| crystal | symmetry | functional | remark | result |
|---|---|---|---|---|
| cubic CrN | - | CHGNet 0.3.0 (machine-learned potential) | not the ground state | volume of the unit cell (8 atoms) 71.95 Å³ |
| Ti2V2C3N | R-3m | r2SCAN meta-GGA | - | volume of the unit cell (hexagonal axes) 224.0 Å³; number of formula units Z 3; volume per atom 9.332 Å³ |
| Ag4Hg2SiGeS6Te2 | Pm | PET-OMat-S+D3(BJ) (machine-learned potential) | - | volume of the unit cell 383.8 Å³; number of atoms in the cell 16 |
| MoCr4 | I4/m | r2SCAN meta-GGA | - | volume of the unit cell (10 atoms) 134.7 Å³ |
| MgZrO3 | R-3 | r2SCAN meta-GGA | - | volume of the unit cell (hexagonal axes, Z = 6) 347.1 Å³ |
| monoclinic Ga2S3 | Cc | r2SCAN meta-GGA | - | volume of the unit cell (Z = 4) 437.9 Å³ |
| Pb4CdSe2Te3 | R3m | GGA-PBEsol | - | volume of the unit cell (hexagonal axes, Z = 3) 899.9 Å³ |
| TlInSn2Cl8 | P-1 | r2SCAN+rVV10 | - | volume of the unit cell (12 atoms) 325.6 Å³; volume per atom 27.13 Å³ |
| 1T-SnSe2 | - | r2SCAN+rVV10 | - | volume of the unit cell 78.99 Å³; number of atoms in the cell 3 |
| Y2ScAlN4 | Cm | GGA-PBEsol | - | volume of the unit cell 235.8 Å³; number of formula units Z 2 |
| MoRh6Ir2 | C2/m | r2SCAN meta-GGA | - | volume of the unit cell (Z = 2) 251.8 Å³; volume per atom 13.99 Å³ |
| NbVCl6 | P-31m | r2SCAN+U+rVV10 | - | volume of the unit cell (8 atoms) 195.8 Å³; volume per atom 24.47 Å³ |
| CaTi2SnO6 | Pmn2_1 | HSE06 hybrid DFT | - | volume of the unit cell 238.0 Å³; number of formula units Z 2; volume per atom 11.90 Å³ |
| Sn5CGe4 | I-4 | GFN1-xTB (tight binding) | - | volume of the unit cell 481.5 Å³; number of formula units Z 2; volume per atom 24.08 Å³ |
| RbScTeSe | P1 | PET-MAD-S 1.6 (machine-learned potential) | - | volume of the unit cell (12 atoms) 370.4 Å³ |
| In3Ga2AsSb4 | R3m | optB88-vdW | - | volume of the unit cell (hexagonal axes) 992.0 Å³; number of formula units Z 3; volume per atom 33.07 Å³ |
| sigma-Ta2Al | P4_2/mnm | EAM (force field) | - | volume of the unit cell 544.3 Å³; number of formula units Z 10 |
| CoPt2Ni3 | Cm | MACE-MPA-0 (machine-learned potential) | - | volume of the unit cell (Z = 2) 153.7 Å³; volume per atom 12.81 Å³ |
| La2Co4Si3Ge | Amm2 | GGA-PBEsol | doubtful: it relaxed to a cell whose proportions differ from the given one's by over 8% | volume of the unit cell (20 atoms) 316.4 Å³ |
| ordered Sc0.5Ga0.5N | R-3m | optB88-vdW | - | volume of the unit cell (hexagonal axes, 12 atoms) 127.8 Å³ |
| Ca4BiBr5 | Cmmm | r2SCAN+rVV10 | - | volume of the unit cell 657.6 Å³; number of formula units Z 2 |
| DyPd2In | Fm-3m | GGA-PBE | - | volume of the unit cell 314.1 Å³; number of atoms in the cell 16 |
| KSnBiAs2 | R3m | r2SCAN+rVV10 | - | volume of the unit cell (hexagonal axes) 443.2 Å³; number of atoms in the cell 15; volume per atom 29.55 Å³ |
| WNb6 | I4/mmm | GFN1-xTB (tight binding) | - | volume of the unit cell 257.9 Å³; number of atoms in the cell 14; volume per atom 18.42 Å³ |
| NiZnAs | P4/nmm | r2SCAN meta-GGA | - | volume of the unit cell 85.92 Å³; number of atoms in the cell 6; volume per atom 14.32 Å³ |
| InAlP2 | P-4m2 | GFN1-xTB (tight binding) | - | volume of the unit cell 95.00 Å³; number of formula units Z 1 |
| Fe2Co3Ni3 | P4mm | MACE-MPA-0 (machine-learned potential) | - | volume of the unit cell (Z = 1) 89.99 Å³ |
| BaLaZn2Si2 | P-3m1 | r2SCAN meta-GGA | - | volume of the unit cell (6 atoms) 147.7 Å³ |
| Ga3BN4 | Cm | r2SCAN meta-GGA | - | volume of the unit cell 158.9 Å³; number of formula units Z 2 |
| ScOs3B2 | P6/mmm | r2SCAN meta-GGA | - | volume of the unit cell 76.92 Å³; number of atoms in the cell 6; volume per atom 12.82 Å³ |
| ZrAgGa | Amm2 | GGA-PBEsol | - | volume of the unit cell (6 atoms) 106.6 Å³ |
| Al3NAs2 | I-4m2 | mBEEF | - | volume of the unit cell 211.6 Å³; number of atoms in the cell 12 |